Task: estimate the HSE06 result for copper(I) bromide (110) (F-43m) grown on AlInP2(100) (P-4m2) [zincblende (110)], fit 3 (remark: this method missed its lab check).
Answer: valence band offset E_v(CuBr) − E_v(AlInP2) -0.50 eV and conduction band offset E_c(CuBr) − E_c(AlInP2) -0.50 eV